Computed values

orthorhombic As2S3 (Pnma, No. 62) | rVV10 | volume of the unit cell (Z = 4): 453.2 Å³
Ni3N4 (Fd-3m) | DFT (r2SCAN) | volume of the unit cell (Z = 8): 494.7 Å³
trigonal ordered InP0.5As0.5 (P3m1, No. 156) | PBE+D3 | volume of the unit cell: 108.9 Å³ | number of atoms in the cell: 4
orthorhombic Sr3Bi2O (Pbam, No. 55) | DFT (r2SCAN) | volume of the unit cell (Z = 4): 744.7 Å³ | volume per atom: 31.03 Å³
hexagonal Gd2O3 | MACE-MPA-0 (machine-learned potential) | volume of the unit cell: 72.16 Å³ | number of atoms in the cell: 5 | volume per atom: 14.43 Å³
Cs3Rb2Br2Cl3 (I4/mmm) | r2SCAN+rVV10 | volume of the unit cell: 819.6 Å³ | number of formula units Z: 2
orthorhombic HfSiO4 (Cmmm, No. 65) | vdW-DF-cx | volume of the unit cell (Z = 2): 123.0 Å³
Ir16Ge19B (P1) | DFT (r2SCAN) | volume of the unit cell: 576.4 Å³ | number of atoms in the cell: 36 | volume per atom: 16.01 Å³
Sm2VRh3Si4 (C222) | DFT (r2SCAN) | volume of the unit cell: 339.0 Å³ | number of atoms in the cell: 20
rhombohedral Ra2CuO2Cl (R-3m, No. 166) | r2SCAN+U+rVV10 | volume of the unit cell (hexagonal axes): 480.6 Å³ | number of formula units Z: 3
tetragonal NbPt3 (I4/mmm, No. 139) | DFT (r2SCAN) | volume of the unit cell (8 atoms): 125.1 Å³
monoclinic RhCu2Ag2 (C2/m, No. 12) | hybrid DFT (HSE06) | volume of the unit cell (Z = 2): 146.2 Å³
monoclinic Ag2Sn3Se8 (C2/m, No. 12) | r2SCAN+rVV10 | volume of the unit cell (26 atoms): 665.4 Å³
tetragonal ZrPd2Si2 (I4/mmm, No. 139) | DFT (PBEsol) | volume of the unit cell (Z = 2): 155.6 Å³
BeAlSiP3 (Cc) | DFT (PBEsol) | volume of the unit cell: 425.2 Å³ | number of formula units Z: 4
monoclinic Lu4MnS7 (Cm, No. 8) | DFT (r2SCAN) | volume of the unit cell: 500.2 Å³ | number of atoms in the cell: 24
monoclinic ZnSeO3 (C2/m, No. 12) | r2SCAN+rVV10 | volume of the unit cell (Z = 4): 271.2 Å³
rhombohedral WSSe (R3m, No. 160) | PBE+D3(BJ) | volume of the unit cell (hexagonal axes, Z = 3): 167.2 Å³
rhombohedral MgZn4Se2Te3 (R3m, No. 160) | HISS | volume of the unit cell (hexagonal axes): 810.0 Å³ | number of formula units Z: 3
TlAs (R-3m) | DFT (r2SCAN) | volume of the unit cell (hexagonal axes, Z = 6): 321.2 Å³
NaAg2AlH6 (Fm-3m) | DFT (r2SCAN) | volume of the unit cell: 419.9 Å³ | number of atoms in the cell: 40
trigonal Cu2TiN2 (P-3m1, No. 164) | HISS | volume of the unit cell (5 atoms): 50.43 Å³ | volume per atom: 10.09 Å³
tetragonal Na4Ca4Mn8Sn3Sb5 (P4mm, No. 99) | DFT (r2SCAN) | volume of the unit cell: 592.3 Å³ | number of formula units Z: 1 | volume per atom: 24.68 Å³
orthorhombic Hf4N (Cmmm, No. 65) | DFT (PBEsol) | volume of the unit cell (Z = 2): 181.0 Å³